La3Pt8Ga3 (space group C2/m) by r²SCAN => reflectance (λ = 450 nm) 50 %, reflectance (λ = 550 nm) 52 %, reflectance (λ = 633 nm) 55 %, reflectance (λ = 650 nm) 55 %
AuAs₂ (space group Pa-3) by r²SCAN => reflectance (λ = 450 nm) 57 %, reflectance (λ = 550 nm) 59 %, reflectance (λ = 633 nm) 56 %, reflectance (λ = 650 nm) 55 %
Ca₂MgZn₂ (space group Immm) by r²SCAN => reflectance (λ = 450 nm) 64 %, reflectance (λ = 550 nm) 77 %, reflectance (λ = 633 nm) 79 %, reflectance (λ = 650 nm) 80 %
Ba2PdPaO6 (space group P4/mmm) by r²SCAN => reflectance (λ = 450 nm) 10 %, reflectance (λ = 550 nm) 14 %, reflectance (λ = 633 nm) 33 %, reflectance (λ = 650 nm) 38 %